Co3TeO6 (space group R3) by r2SCAN+U -> electron eff. mass (ab plane) 0.41 m_e, electron effective mass along c 0.45 m_e
Al2V2O7 (space group C2/c) by r2SCAN+U -> effective DOS Nv (T = 300 K) 1e+20 per cm³, spacing between the uppermost valence band and the next one of like spin 0.00 eV, energy distance to the opposite-spin VBM 2.43 eV
Sr2Ni3IrSb4 (space group P-4m2) by r2SCAN -> n(Ni 3d) per atom summed over filled states 9.0, centre of gravity of the occupied Ni 3d states with respect to the Fermi energy -1.84 eV, n(Ir 5d) per atom summed over filled states 8.4, centre of gravity of the occupied Ir 5d states with respect to the Fermi energy -2.70 eV, n(Sb 5s) per atom summed over filled states 1.7, centre of gravity of the occupied Sb 5s states with respect to the Fermi energy -10.02 eV
Ti3Sb (space group Pmmn) by r2SCAN -> n(Ti 3d) per atom summed over filled states 3.0, centre of gravity of the occupied Ti 3d states with respect to the Fermi energy -1.49 eV, n(Sb 5s) per atom summed over filled states 1.5, centre of gravity of the occupied Sb 5s states with respect to the Fermi energy -10.80 eV, n(Sb 5p) per atom summed over filled states 3.8, centre of gravity of the occupied Sb 5p states with respect to the Fermi energy -4.30 eV
Magnéli phase Ti7O13 by r2SCAN+U -> mass per unit volume 4.23 g/cm3, formation energy with respect to competing phases 3 meV/atom
MgHfNb2N4 (space group P2/m) by r2SCAN -> shear modulus μ 151 GPa, Young's modulus (Y) 383 GPa, Poisson's ratio 0.26, mass per unit volume 8.58 g/cm3, inverse volume compressibility 270 GPa, universal anisotropy 0.65
HoB2C2 (space group P4/mbm), p-type conduction by r2SCAN + SOC (remark: The undoped crystal's own electrons and holes change the coefficient by 10 μV/K or more up to 10²¹ per cm³ at 300 K, up to 10²¹ at 600 K and up to 10²¹ at 900 K, and the second set's often at heavier doping and lower temperature too. Those values, of which some even have their sign reversed, hang on the overlap, and on giving electrons and holes the same relaxation time. r2SCAN can close a real gap. In the DFT code and without spin-orbit coupling, HSE06 gives these bands no gap) -> S at carrier concentration 1e+18 cm⁻³ and T = 300 K -5 μV K⁻¹, S at carrier concentration 1e+19 cm⁻³ and T = 300 K -5 μV K⁻¹, S at carrier concentration 1e+20 cm⁻³ and T = 300 K -5 μV K⁻¹, S at carrier concentration 1e+21 cm⁻³ and T = 300 K -7 μV K⁻¹
La2ScZrAs4 (space group P2/m) by r2SCAN -> n(As 4s) per atom summed over filled states 1.5, centre of gravity of the occupied As 4s states with respect to the Fermi energy -10.77 eV, n(As 4p) per atom summed over filled states 3.8, centre of gravity of the occupied As 4p states with respect to the Fermi energy -2.80 eV
GeVO2(01-12) surface (space group R-3m), top layer O, then GeV by r2SCAN -> surface formation energy 0.9 J/m²
Ta2VMo6 (space group C2/m) by r2SCAN -> shortest Mo–Mo bond length 2.70 angstrom, shortest V–Mo distance 2.72 angstrom, shortest Ta–Mo distance 2.74 angstrom
Cs2Pt3Se4 (space group Fmmm), T = 300 K by r2SCAN+rVV10 -> median mean free path Λ of thermal energy carriers 16 nm, median phonon group velocity (heat-carrying modes) 1.3 km s⁻¹, median relaxation time of heat-carrying phonons 12 ps
LaNCl3 (space group P-1) by HSE06 -> theoretical VBM–CBM gap 5.7 eV
Fr2KI3 (space group P-3m1) by r2SCAN+rVV10 -> energy above the ground-state hull 47 meV/atom, mass per unit volume 4.47 g/cm3, formation energy per atom including spin-orbit coupling -1.669 eV per atom
MgNiP4O12 (space group C2/c) by r2SCAN+U (remark: without LO-TO splitting) -> maximum zone-center phonon frequency (no LO-TO splitting) 1342 cm-1
LaSi2 (space group P6/mmm) by r2SCAN (remark: doubtful) -> phonon contribution to the basal-plane electrical resistivity at 300 K 28.66 μΩ cm, phonon-limited resistivity along the c axis at 300 K 71.58 μΩ cm, electron-phonon coupling constant λ 1.238, 300 K electron mean free path 2.836 nm [observed: LaSi2 (I41/amd): resistivity = 274 μΩ cm (298 K); LaSi2 (tetragonal, I41/amd): resistivity = 236 μΩ cm]
CaCd2Ag2 (space group I4/mmm) by r2SCAN -> mass per unit volume 6.818 g/cm3, mean nearest-neighbor separation 2.891 angstrom, a-axis length 4.315 angstrom, c lattice constant 12.57 angstrom, ⟨d⟩ from the Cd site to its 9 NNs 3.034 angstrom
CaMgPd2Ga2 (space group P-3m1) by r2SCAN (remark: metallic, and in good metals electrons carry most of the heat) -> electron thermal conductivity ke at 300 K (WF law) 51 W m-1 K-1, Pugh's ratio B/G 2.28, speed of longitudinal sound waves 4.38 km s⁻¹, transverse sound velocity 2.31 km s⁻¹, Debye-averaged speed of sound 2.58 km s⁻¹, Debye temperature 287 K, theoretical minimum κL 0.70 W m-1 K-1
Nb13In3 (space group Amm2) by r2SCAN -> worst-axis ρ0λ 16.4 ×10⁻¹⁶ Ω m²
CaFe4Al6Si2 (space group Immm) by r2SCAN -> bulk modulus K 117 GPa
InGa3NAs3 (space group Pm), neutral Ga vacancy (V_Ga) (next to 4 As), 32-atom supercell by PBEsol -> DOS within ~0.4 eV of EF 0.104 states/eV per atom
LaMnO3 (space group C2/m) by r2SCAN (remark: not the ground state) -> ⟨d⟩ from the Mn site to its 6 NNs 2.008 angstrom
orthorhombic LaScO3 (space group Pnma) by optB86b-vdW -> formation energy from the elements -3.8 eV per atom
polar orthorhombic HfO2 (space group Pca21), La-on-Hf substitution next to an Al-on-Hf substitution (La_Hf–Al_Hf) by HSE06 (remark: the host may rearrange around Al_Hf–La_Hf(+1)) -> magnetic moment (q = +1) 1 Bohr magnetons
Ag2HgGeS4 (space group Pc) by r2SCAN + SOC (remark: The undoped crystal's own electrons and holes change the coefficient by 10 μV/K or more up to 10¹⁹ per cm³ at 900 K, and the second set's often at heavier doping and lower temperature too. Those values hang on the gap, and on giving electrons and holes the same relaxation time. r2SCAN usually makes a gap too narrow. HSE06 gives these bands a gap of 1.54 eV) -> ratio of electrical conductivity to relaxation time at 600 K without doping 0.0013 ×10¹⁸ per Ω m s, ratio of electrical conductivity to relaxation time at 900 K without doping 0.040 ×10¹⁸ per Ω m s
PdGa/diamond(110) stack by r2SCAN with HSE06 band edges (remark: this method failed its lab check) -> Ec − EF at the interface 4.15 eV, EF − Ev at the interface 1.15 eV
La7Y5Nb4O28 (space group Pm) by r2SCAN -> effective mass of electrons 1.80 m_e
Mg8Au2Al (space group Imm2) by r2SCAN -> n(Au 5d) per atom summed over filled states 9.8, centre of gravity of the occupied Au 5d states with respect to the Fermi energy -5.22 eV, n(Al 3p) per atom summed over filled states 3.9, centre of gravity of the occupied Al 3p states with respect to the Fermi energy -2.46 eV
Sc3InN(110)/La2Hf2O7(110) by r2SCAN+rVV10 -> shortest interfacial contact distance 1.93 angstrom, interface dipole 0.99 eV
Ag2HgI3Br (space group Cm) by r2SCAN+rVV10 -> effective hole mass 6° away from the [101] direction 0.82 m_e, m*h,b 1.4 m_e, effective hole mass 14° away from the [10−1] direction 2.5 m_e
La3FeGa5 (space group P-62m) by r2SCAN -> density of states at the Fermi level 0.48 per eV per atom
Fr2TcCl6 (space group Fm-3m) by r2SCAN+rVV10 -> single-axis rms displacement u_rms (Fr, 298 K) 0.152 angstrom, single-axis rms displacement u_rms (Tc, 298 K) 0.131 angstrom, single-axis rms displacement u_rms (Cl, 298 K) 0.154 angstrom
Cu5Ga3 (space group Cmmm) by r2SCAN -> worst-axis ρ0λ 9.01 ×10⁻¹⁶ Ω m²